Calculations on Cs4MnGe3Br12 (Im-3m, No. 229) with HSE yield a computed energy band gap of 2.10 eV. With r²SCAN, we obtain for VTeSe (C2/m, No. 12) an antiferromagnetic ordering temperature of 177 K, a mean-field critical temperature of 597 K, a Curie–Weiss temperature of 594 K and a bandwidth of the spin-wave dispersion of 479 meV. Calculations on Mg4Pt2In5 (P2/m, No. 10) with r²SCAN yield a shortest Mg–Pt bond length of 2.67 Å, a shortest Pt–In bond length of 2.77 Å and a NN In–In separation of 3.03 Å. Calculations on SrSiF6 (Fm-3m, No. 225) with r²SCAN yield a dE_g/dP of 67.4 meV/GPa, a computed volume deformation potential of the band gap a_V of -3.93 eV, a computed derivative of the smallest direct gap with respect to ln V of -3.93 eV and a bulk modulus of 58.3 GPa. Calculations on Cu_i in Y3CuO6 (P-1, No. 2) with r2SCAN with HSE06 band edges (remark: further charges may be stable) yield a zero-phonon line for hole capture in charge state +1 of 1.48 eV. With r²SCAN, we obtain for NbAuZnAl (Pmmm) an absorption cross section per unit volume of a small sphere in water from 400 to 700 nm of 13 μm²/μm³ and an absorption cross section per unit volume of a small sphere in water from 700 to 1350 nm of 7.7 μm²/μm³. Calculations on Si5C3 (R3m, No. 160) with HSE yield a mean atomic volume of 12.3 A^3/atom. With r2SCAN+rVV10, we obtain for K3HoBi2Se6 (C2/m, No. 12) (remark: 4f levels left out) a distance to the convex hull of 0.0 meV atom⁻¹, a density of 5.53 g/cm3 and an energy of formation including the spin-orbit interaction of -1.258 eV/atom. Calculations on ZrScAg8 (C2/m, No. 12) with PET-MAD-S 1.6 (machine-learned potential) yield a bulk modulus K of 92 GPa. With DFT-LDA, we obtain for ZrSn3Te8 (P2/m, No. 10) a formation energy from the elements of -0.26 eV/atom. With HSE, we obtain for MoSe2 (P63mc, No. 186) (carriers: electrons) a m_e* (HSE06, lightest direction) of 0.57 mₑ, a maximum eigenvalue of the electron effective mass tensor at the HSE06 level of 0.63 mₑ, an assured electron DOS mass m_de calculated with the HSE06 hybrid functional of 1.89 mₑ, a N_v*K* (electrons, HSE06) of 5.6, an assured Fermi surface complexity factor for electrons from HSE06 of 5.5 and a minimum vertical separation between the two lowest conduction bands near the CBM (HSE06) of 0.02 eV. With r²SCAN, we obtain for Y2Ir2Ge (Immm, No. 71) a formation energy from the elements of -0.92 eV/atom. Calculations on P_Rh^{0} in LaRhPF (P4/nmm, No. 129) (32-atom cell) with r²SCAN yield an average nearest-neighbor outward relaxation at the defect site of 0.131 Å and a maximum host-atom displacement Δr_max of 0.136 Å. With r2SCAN with HSE06 band edges, we obtain for V_Mg in SrMg2S3 (P-3m1, No. 164) (remark: further charges may be stable) a trap level E_t − E_v (4+/2+) of 0.19 eV, a trap depth E_c − E_t (4+/2+) of 3.34 eV, a trap level E_t − E_v (2+/1-) of 0.84 eV, a trap depth E_c − E_t (2+/1-) of 2.70 eV, a trap level E_t − E_v (1-/2-) of 0.95 eV and a trap depth E_c − E_t (1-/2-) of 2.58 eV. With r2SCAN+U, we obtain for Sr2YAgCu2O7 (Ima2, No. 46) a mean atomic volume of 13.1 A^3/atom. Calculations on Ti3Co2Zn3 (P-62m, No. 189) with r²SCAN yield a D(E_F) of 0.53 per eV per atom. With r2SCAN+rVV10, we obtain for MgTe (10-10) with a La2SiO5 (100) overlayer a work of separation W_sep of 1.16 J m⁻², a shortest distance across the interface of 1.96 Å and an interface dipole (ID) of -2.85 eV. With r2SCAN+D3(BJ)-ATM, we obtain for ZnSiS3 (R-3, No. 148) a ⟨ε_∞⟩ of 6.607, a mean long-wavelength refractive index of 2.570 and a signed birefringence (n_ε − n_ω) of -0.430. With r2SCAN with HSE06 band edges, we obtain for Ho_Cd in Cu2CdGeSe3S (Cm, No. 8) (in the growth that favours it most) a defect formation energy at mid-gap of 1.30 eV. With r2SCAN+rVV10, we obtain for HgBr2 (P-3m1, No. 164) a second-order elastic constant C11 of 38.0 GPa, a second-order elastic constant C12 of 30.3 GPa, a second-order elastic constant C13 of 12.2 GPa, a second-order elastic constant C33 of 23.2 GPa, a second-order elastic constant C44 of 2.8 GPa and a second-order elastic constant C14 of 3.7 GPa. With r2SCAN+rVV10, we obtain for FeIn2TeSe3 (P1, No. 1) (remark: without LO-TO splitting) a top zone-centre optical mode of 227 cm⁻¹. Calculations on Li on Be's site in ZnBeGe2N4 (I-4) (in equilibrium with the phases into which the crystal would decompose) with r2SCAN with HSE06 band edges (remark: further charges may be stable) yield a defect formation energy at mid-gap of 1.03 eV. Calculations on scheelite LuVO4 (at 300 K) with r²SCAN yield a median heat-carrier MFP of 34 nm, a thermal-conductivity-weighted median phonon group velocity of 2.9 km/s and a median lifetime of heat-carrying phonons of 9.9 ps. With r²SCAN, we obtain for MgRh3Ga2 (P-3m1, No. 164) (remark: metallic, and in good metals electrons carry most of the heat) a Pugh's ductility index (B/G) of 1.97, a longitudinal speed of sound of 5.73 km/s, a shear wave velocity of 3.15 km/s, an average speed of sound of 3.52 km/s, a Θ_D of 437 K and a minimal lattice thermal conductivity (k_min) of 1.2 W m⁻¹ K⁻¹.